Calculations on ReSSe in P-6m2 with PBE+D3(BJ) yield a cell volume (Z = 2) of 106.4 Å³ and a volume per atom of 17.73 Å³.
With DFT (r2SCAN), we obtain for FeRh2Zr3 in #123 a cell volume of 103.8 Å³ and a number of atoms in the cell of 6.
Calculations on NiPd5Se8 in #216 with DFT (r2SCAN) yield a cell volume (56 atoms) of 1137 Å³.
Calculations on G-phase Ge7Ni16Zr6 with DFT (r2SCAN) yield a cell volume of 1547 Å³, a number of atoms in the cell of 116 and a volume per atom of 13.34 Å³.
With DFT (r2SCAN), we obtain for CePd2Sn4 in #63 a cell volume of 644.0 Å³ and a number of formula units Z of 4.
With PET-OMat-S (machine-learned potential), we obtain for NiRuV in #187 a cell volume of 38.04 Å³, a number of atoms in the cell of 3 and a volume per atom of 12.68 Å³.
With DFT-PBE, we obtain for CuNiSn2 in #164 a cell volume of 73.45 Å³ and a number of atoms in the cell of 4.
Calculations on Ca2Cl6Sr in #189 with r2SCAN+SOC yield a cell volume of 214.5 Å³ and a number of formula units Z of 1.
Calculations on Al2O9Sr3Ta in #164 with DFT (r2SCAN) yield a cell volume (Z = 1) of 173.2 Å³.
Calculations on CrFeMnO6Tc in #146 with r2SCAN+U yield a cell volume (hexagonal axes) of 317.1 Å³, a number of atoms in the cell of 30 and a volume per atom of 10.57 Å³.
With DFT-PBE, we obtain for I4LiNa3 in #166 a cell volume (hexagonal axes) of 788.7 Å³ and a number of atoms in the cell of 24.
Calculations on rutile iridium dioxide with PET-OMat-S (machine-learned potential) yield a cell volume (6 atoms) of 65.82 Å³.
Calculations on CsF6Ge2K in #6 with DFT-PBEsol yield a cell volume (10 atoms) of 201.6 Å³ and a volume per atom of 20.16 Å³.
Calculations on Al5PtZn in #123 with DFT (LDA) yield a cell volume of 113.9 Å³ and a number of atoms in the cell of 7.
Calculations on AsCu3S4 in #31 with vdW-DF2 yield a cell volume (16 atoms) of 336.5 Å³ and a volume per atom of 21.03 Å³.
Calculations on MoSe4W in #12 with PBE+D3(BJ) yield a cell volume of 475.4 Å³ and a number of atoms in the cell of 24.
With PET-OMat-S (machine-learned potential), we obtain for Cu2FeGa4 in #139 a cell volume of 202.2 Å³ and a number of atoms in the cell of 14.
Calculations on Co10La2Ni6Zr in #160 with DFT-PBE yield a cell volume (hexagonal axes, 57 atoms) of 770.1 Å³ and a volume per atom of 13.51 Å³.
Calculations on LaHBr2 in P63/mmc with HSE06+D3 yield a cell volume (8 atoms) of 207.8 Å³ and a volume per atom of 25.98 Å³.
With hybrid DFT (HSE06), we obtain for Ag3Pt in #12 a cell volume of 134.7 Å³ and a number of atoms in the cell of 8.
Calculations on AuSbSn in #166 with DFT (LDA) yield a cell volume (hexagonal axes) of 449.5 Å³ and a number of formula units Z of 6.
Calculations on Zn4SSe2Te in R3m with HISS+SOC yield a cell volume (hexagonal axes, 24 atoms) of 558.7 Å³.
Calculations on CrO6VW in #102 with r2SCAN+U yield a cell volume (Z = 2) of 189.4 Å³ and a volume per atom of 10.52 Å³.
With MS0, we obtain for AlTe (aluminum monotelluride) in #140 a cell volume (16 atoms) of 435.3 Å³ and a volume per atom of 27.21 Å³.